[r²SCAN+rVV10] TiSe [P2_1/m, monoclinic]: layer strain when freed = 0.0 %, layer spacing in the crystal = 6.43 Å, shortest contact between layers = 3.66 Å
[r²SCAN+rVV10] Mg2Ga2Se4S [P-3m1, trigonal]: layer strain when freed = 0.0 %, layer spacing in the crystal = 15.87 Å, shortest contact between layers = 3.96 Å